When Cs2KLi3Sb2 [#160] (temperature: 300) is calculated with r²SCAN, the lattice thermal conductivity in its best direction at 300 K by the Boltzmann equation in r2SCAN is 0.69 W/(m K), the lattice thermal conductivity in its worst direction at 300 K by the Boltzmann equation in r2SCAN is 0.39 W/(m K), the ratio of the best direction's lattice thermal conductivity to the worst's at 300 K by the Boltzmann equation in r2SCAN is 1.77, the mean lattice thermal conductivity with one isotope of each element at 300 K by the Boltzmann equation in r2SCAN is 0.62 W/(m K), the mean width of the phonons, as a share of their frequency, in r2SCAN at 300 K is 5.3 % and the share of the lattice thermal conductivity that is tunnelling between modes in r2SCAN at 300 K is 20 %. We ran r²SCAN on SrB2O4 [#15] (temperature: 300) and found that its lattice thermal conductivity in its best direction at 300 K by the Boltzmann equation in r2SCAN is 9.64 W/(m K), its lattice thermal conductivity in r2SCAN at 300 K in the worst direction is 1.83 W/(m K), its ratio of the lattice thermal conductivity in r2SCAN at 300 K in the best direction to that in the worst is 5.3, its mean lattice thermal conductivity with one isotope of each element at 300 K by the Boltzmann equation in r2SCAN is 5.01 W/(m K), its mean width of the phonons, as a share of their frequency, in r2SCAN at 300 K is 5.2 % and its share of the lattice thermal conductivity that is tunnelling between modes at 300 K by the Boltzmann equation in r2SCAN is 6 %. When NaZn3ScS5 [#160] (temperature: 300) is calculated with r²SCAN, the lattice thermal conductivity in its best direction at 300 K by the Boltzmann equation in r2SCAN is 7.55 W/(m K), the lattice thermal conductivity in r2SCAN at 300 K in the worst direction is 3.02 W/(m K), the ratio of the lattice thermal conductivity in r2SCAN at 300 K in the best direction to that in the worst is 2.5, the mean lattice thermal conductivity with one isotope of each element at 300 K by the Boltzmann equation in r2SCAN is 6.22 W/(m K), the mean width of the phonons, as a share of their frequency, in r2SCAN at 300 K is 1.8 % and the share of the lattice thermal conductivity that is tunnelling between modes at 300 K by the Boltzmann equation in r2SCAN is 4 %. When Be3WN4 [#215] (temperature: 300) is calculated with r²SCAN, the lattice thermal conductivity in its best direction at 300 K by the Boltzmann equation in r2SCAN is 54.88 W/(m K), the mean lattice thermal conductivity with one isotope of each element at 300 K by the Boltzmann equation in r2SCAN is 56.26 W/(m K), the share of the heat-carrying phonons' scattering that is by four-phonon collisions at 300 K by the Boltzmann equation in r2SCAN is 3 % and the free path beyond which half of the heat is carried at 300 K by the Boltzmann equation in r2SCAN is 152.0 nm. We ran r2SCAN+rVV10 on RaI2 [Fm-3m] (temperature: 300) and found that its lattice thermal conductivity in its best direction at 300 K by the Boltzmann equation in r2SCAN is 1.27 W/(m K), its lattice thermal conductivity in its worst direction at 300 K by the Boltzmann equation in r2SCAN is 1.27 W/(m K), its ratio of the best direction's lattice thermal conductivity to the worst's at 300 K by the Boltzmann equation in r2SCAN is 1.00, its mean lattice thermal conductivity with one isotope of each element at 300 K by the Boltzmann equation in r2SCAN is 1.27 W/(m K), its mean width of the phonons, as a share of their frequency, at 300 K by the Boltzmann equation in r2SCAN is 3.6 % and its share of the lattice thermal conductivity that is tunnelling between modes at 300 K by the Boltzmann equation in r2SCAN is 6 %. When RbAcZr2O6 [#31] (temperature: 300) is calculated with r²SCAN, the lattice thermal conductivity in its best direction at 300 K by the Boltzmann equation in r2SCAN is 2.25 W/(m K), the mean lattice thermal conductivity with one isotope of each element at 300 K by the Boltzmann equation in r2SCAN is 2.20 W/(m K), the share of the heat-carrying phonons' scattering that is by four-phonon collisions at 300 K by the Boltzmann equation in r2SCAN is 15 % and the free path beyond which half of the heat is carried at 300 K by the Boltzmann equation in r2SCAN is 12.3 nm. When TiO2-II [Pbcn] (temperature: 300) is calculated with r²SCAN, the lattice thermal conductivity in its best direction at 300 K by the Boltzmann equation in r2SCAN is 9.08 W/(m K), the lattice thermal conductivity in its worst direction at 300 K by the Boltzmann equation in r2SCAN is 5.62 W/(m K), the ratio of the best direction's lattice thermal conductivity to the worst's at 300 K by the Boltzmann equation in r2SCAN is 1.61, the mean lattice thermal conductivity with one isotope of each element at 300 K by the Boltzmann equation in r2SCAN is 7.63 W/(m K), the mean width of the phonons, as a share of their frequency, in r2SCAN at 300 K is 2.8 % and the free path beyond which half of the heat is carried at 300 K by the Boltzmann equation in r2SCAN is 21.2 nm. When RaPt2O4 [#62] (temperature: 300) is calculated with r²SCAN, the lattice thermal conductivity in its best direction at 300 K by the Boltzmann equation in r2SCAN is 20.18 W/(m K), the mean lattice thermal conductivity with one isotope of each element at 300 K by the Boltzmann equation in r2SCAN is 10.55 W/(m K), the share of the heat-carrying phonons' scattering that is by four-phonon collisions at 300 K by the Boltzmann equation in r2SCAN is 4 % and the free path beyond which half of the heat is carried at 300 K by the Boltzmann equation in r2SCAN is 24.7 nm. When orthorhombic LaLuO3 (temperature: 300) is calculated with r²SCAN, the lattice thermal conductivity in its best direction at 300 K by the Boltzmann equation in r2SCAN is 2.88 W/(m K), the mean lattice thermal conductivity with one isotope of each element at 300 K by the Boltzmann equation in r2SCAN is 2.83 W/(m K), the share of the heat-carrying phonons' scattering that is by four-phonon collisions at 300 K by the Boltzmann equation in r2SCAN is 19 % and the free path beyond which half of the heat is carried at 300 K by the Boltzmann equation in r2SCAN is 39.8 nm. When TmRhO3 [Pnma] (temperature: 300) is calculated with r²SCAN, the lattice thermal conductivity in its best direction at 300 K by the Boltzmann equation in r2SCAN is 2.60 W/(m K), the mean lattice thermal conductivity with one isotope of each element at 300 K by the Boltzmann equation in r2SCAN is 2.35 W/(m K), the share of the heat-carrying phonons' scattering that is by four-phonon collisions at 300 K by the Boltzmann equation in r2SCAN is 32 % and the free path beyond which half of the heat is carried at 300 K by the Boltzmann equation in r2SCAN is 3.2 nm.